Computed values

compound; symmetry; method; result
trigonal GaBr2 (gallium bromide); P-3m1, no. 164; rev-vdW-DF2; "unit-cell volume 80.92 Å³; number of atoms in the cell 3; volume per atom 26.97 Å³"
monoclinic MgGeSb2O8; C2/m, no. 12; MACE-MPA-0+D3(BJ) (machine-learned potential); unit cell volume (24 atoms) 297.3 Å³
monoclinic intermetallic VNb4; C2/m, no. 12; PET-OMat-S (machine-learned potential); "unit cell volume 174.3 Å³; number of atoms in the cell 10"
cubic intermetallic Pt2MnGa; Fm-3m, no. 225; WC; "unit cell volume 233.4 Å³; number of atoms in the cell 16; volume per atom 14.58 Å³"
orthorhombic Ca2SnN2 (calcium tin nitride); Cmce, no. 64; r²SCAN; "cell volume V (40 atoms) 684.8 Å³; volume per atom 17.12 Å³"
C9H14N2O6; P21; r²SCAN+rVV10; "unit cell volume (62 atoms) 520.8 Å³; volume per atom 8.400 Å³"
tetragonal Cs2In2Bi2S (cesium indium bismuth sulfide); I4/mmm, no. 139; r²SCAN; cell volume V (14 atoms) 559.7 Å³
SrCoO2; P4/nmm; r²SCAN; "conventional cell volume 123.5 Å³; number of atoms in the cell 8"
hcp Re; P63/mmc, no. 194; GGA-PBE; "unit cell volume 29.90 Å³; number of atoms in the cell 2; volume per atom 14.95 Å³"
tetragonal InAgSe2; -; LDA; "cell volume V (Z = 4) 426.8 Å³; volume per atom 26.68 Å³"
hexagonal intermetallic Cu5In; P-62m, no. 189; AM05; "unit cell volume 77.08 Å³; number of formula units Z 1"
orthorhombic CoNiB2 (cobalt nickel boride); Amm2, no. 38; HSE12s; "unit cell volume 60.41 Å³; number of formula units Z 2; volume per atom 7.551 Å³"
trigonal intermetallic MgRu5; P312, no. 149; r²SCAN; volume of the unit cell (Z = 12) 1071 Å³
tetragonal Al2ZnGeN4; I-42m, no. 121; HSEsol; cell volume (Z = 2) 170.6 Å³
tetragonal NaGaThCl6 (sodium gallium thorium chloride); P42nm, no. 102; r²SCAN+rVV10; "unit cell volume 548.5 Å³; number of atoms in the cell 18; volume per atom 30.47 Å³"
trigonal La4P2Br3; P-3m1, no. 164; r²SCAN+rVV10; "volume of the conventional unit cell 270.2 Å³; number of formula units Z 1"
trigonal ordered Ga0.5Al0.5Sb; P3m1, no. 156; GGA-PBEsol; unit-cell volume (4 atoms) 115.7 Å³
diamond cubic Sn; -; r²SCAN-L; cell volume (8 atoms) 284.9 Å³
HoErWB6; P6mm; r²SCAN+rVV10; "unit cell volume 93.42 Å³; number of formula units Z 1; volume per atom 10.38 Å³"
monoclinic Y2Co3Si5 (yttrium cobalt silicide); C2/c, no. 15; r²SCAN; "unit cell volume 585.2 Å³; number of atoms in the cell 40"
rhombohedral intermetallic Pd2Ni3; R-3m, no. 166; GGA-PBE; "cell volume (hexagonal axes, Z = 3) 193.5 Å³; volume per atom 12.90 Å³"
TaCl3Br; C2/m; LDA; volume of the unit cell (20 atoms) 463.1 Å³
trigonal intermetallic Li2Ni3Zn4; P-3m1, no. 164; r²SCAN; unit cell volume (9 atoms) 108.9 Å³
triclinic Li2PdCr2O8 (lithium palladium chromium oxide); P-1, no. 2; r²SCAN; unit cell volume (13 atoms) 158.2 Å³
monoclinic InAgCdMgS4; Cm, no. 8; HSE06; "unit-cell volume (16 atoms) 390.5 Å³; volume per atom 24.41 Å³"
Sc2PtC; P63/mmc; r²SCAN; "conventional cell volume 127.1 Å³; number of formula units Z 2; volume per atom 15.89 Å³"
orthorhombic MgPb2Sn2Te5 (magnesium lead tin telluride); Imm2, no. 44; GGA-PBEsol; "volume of the conventional unit cell 622.0 Å³; number of formula units Z 2"
hcp Nb; -; PET-MAD-S 1.6 (machine-learned potential); "conventional cell volume 37.31 Å³; number of atoms in the cell 2"
ScInSSe; R3m; SCAN+rVV10; "cell volume V (hexagonal axes) 291.4 Å³; number of formula units Z 3"
orthorhombic intermetallic NiCuAl2; Imm2, no. 44; r²SCAN; "unit cell volume 101.4 Å³; number of atoms in the cell 8"
ThRu; Pm-3m; r²SCAN; "cell volume 44.72 Å³; number of atoms in the cell 2"
rhombohedral Sn3Si4Ge7; R3m, no. 160; GGA-PBE; "cell volume (hexagonal axes) 1059 Å³; number of atoms in the cell 42"